{"formula": "P₄S₃ (phosphorus sesquisulfide)", "sg": "Pnma", "xc": "r2SCAN+D4", "volume of the unit cell (28 atoms) [Å³]": 688.8}
{"formula": "TaVMo4", "sg": "Cmmm", "xc": "DFT-r2SCAN", "volume of the unit cell (12 atoms) [Å³]": 187.0}
{"formula": "BaSn2O3", "sg": "C2/c", "xc": "vdW-DF2", "volume of the unit cell [Å³]": 557.7, "number of atoms in the cell": 24}
{"formula": "HgZnS2", "sg": "Cm", "xc": "DFT-PBEsol", "volume of the unit cell (16 atoms) [Å³]": 353.7}
{"formula": "Li₂ZnSiS₄", "sg": "I4̄2m", "xc": "DFT-PBEsol", "volume of the unit cell (Z = 2) [Å³]": 300.6, "volume per atom [Å³]": 18.79}
{"formula": "orthorhombic tridymite (silica)", "sg": "C222₁", "xc": "Vashishta (force field)", "volume of the unit cell (24 atoms) [Å³]": 344.9, "volume per atom [Å³]": 14.37}
{"formula": "HfTaPd₁₀", "sg": "C2/m", "xc": "DFT-r2SCAN", "volume of the unit cell [Å³]": 368.5, "number of formula units Z": 2}
{"formula": "antifluorite potassium telluride", "xc": "rSCAN", "volume of the unit cell [Å³]": 546.5, "number of atoms in the cell": 12}
{"formula": "CaNiOS", "sg": "Cmc2₁", "xc": "DFT-r2SCAN", "volume of the unit cell [Å³]": 250.5, "number of formula units Z": 4}
{"formula": "Mg₂NiZn₃", "sg": "R3̄m", "xc": "DFT-PBEsol", "volume of the unit cell (hexagonal axes) [Å³]": 266.4, "number of formula units Z": 3}
{"formula": "Cs4AtCl3", "sg": "Cmmm", "xc": "r2SCAN+rVV10", "volume of the unit cell [Å³]": 735.8, "number of formula units Z": 2}
{"formula": "TaTiP₂", "sg": "P4/mmm", "xc": "SevenNet-0 (machine-learned potential)", "volume of the unit cell (Z = 1) [Å³]": 62.37}
{"formula": "Hg₂MgZn₃SSe₅", "sg": "Cm", "xc": "DFT-PBEsol", "volume of the unit cell (24 atoms) [Å³]": 588.1}
{"formula": "ZnPtF6", "sg": "R-3", "xc": "DFT-r2SCAN", "volume of the unit cell (hexagonal axes, 24 atoms) [Å³]": 295.2}
{"formula": "Ba2GdAg5Se6", "sg": "C2/m", "xc": "PBE+U", "volume of the unit cell (Z = 2) [Å³]": 739.2}
{"formula": "Ti3Ru2Al3", "sg": "Pmm2", "xc": "PET-OMat-S (machine-learned potential)", "volume of the unit cell (8 atoms) [Å³]": 120.7, "volume per atom [Å³]": 15.08}
{"formula": "TbGeSe₃", "sg": "P2₁/c", "xc": "r2SCAN+D4", "volume of the unit cell [Å³]": 498.2, "number of atoms in the cell": 20}
{"formula": "antiperovskite La₃InO", "sg": "Pm3̄m", "xc": "MACE-MPA-0 (machine-learned potential)", "volume of the unit cell (Z = 1) [Å³]": 129.9}
{"formula": "Hg3Zr2Ti3Br10", "sg": "Cm", "xc": "rev-vdW-DF2", "volume of the unit cell (Z = 2) [Å³]": 1038}
{"formula": "MnFeGa", "sg": "P63/mmc", "xc": "DFT-r2SCAN", "volume of the unit cell (6 atoms) [Å³]": 79.92}
{"formula": "Zn₂PbTe₄", "sg": "I4̄2m", "xc": "PET-OMAD-S (machine-learned potential)", "volume of the unit cell [Å³]": 431.7, "number of formula units Z": 2}
{"formula": "Ca3Nb6O11", "sg": "P-3m1", "xc": "r2SCAN+rVV10", "volume of the unit cell (Z = 1) [Å³]": 262.0, "volume per atom [Å³]": 13.10}
{"formula": "K₂B₄O₇ (potassium tetraborate)", "sg": "P1̄", "xc": "DFT-HSE06", "volume of the unit cell (Z = 4) [Å³]": 630.2}
{"formula": "CaIn₄I₂Br₄", "sg": "P4/mnc", "xc": "r2SCAN+rVV10", "volume of the unit cell (22 atoms) [Å³]": 736.3}